| formula | space group | theory | result |
|---|---|---|---|
| Co | Fd-3m, cubic | DFT-PBEsol | volume of the unit cell 262.5 Å³; number of atoms in the cell 24 |
| B1 SrTe | - | PET-MAD-S 1.6 (machine-learned potential) | cell volume V 299.4 Å³; number of atoms in the cell 8 |
| AuLa | Pnma, orthorhombic | BEEF-vdW | unit cell volume (8 atoms) 229.1 Å³; volume per atom 28.64 Å³ |
| GaLaSi2 | P-3m1, trigonal | DFT (r2SCAN) | cell volume (Z = 2) 173.1 Å³ |
| BiNi2Sr5 | I4/mcm, tetragonal | DFT (r2SCAN) | unit cell volume 1062 Å³; number of atoms in the cell 32; volume per atom 33.19 Å³ |
| InRu4Hf5 | P4/mmm, tetragonal | DFT (r2SCAN) | volume of the conventional unit cell (10 atoms) 179.4 Å³ |
| Cd8S6TeSe | Pm | PET-MAD-S 1.6 (machine-learned potential) | conventional cell volume 429.8 Å³; number of atoms in the cell 16 |
| NiRu | P4/mmm | DFT-PBE | unit cell volume (Z = 1) 24.77 Å³ |